DFT results

Compound, Space group, Theory, Result
double perovskite RuYbSr2O6, -, DFT (r2SCAN), Ru quadrupolar coupling constant CQ (absolute value) 7.21 MHz; highest zero-field quadrupole resonance frequency of the Ru nuclei 2.13 MHz
Sc2ZrSe (scandium zirconium selenide), No. 63, DFT (r2SCAN), Zr quadrupolar coupling constant CQ (absolute value) 41.2 MHz; highest zero-field quadrupole resonance frequency of the Zr nuclei 11.7 MHz; EFG Vzz (Se) -6.83 ×10²¹ V/m²; asymmetry parameter η of the Se EFG tensor 0.64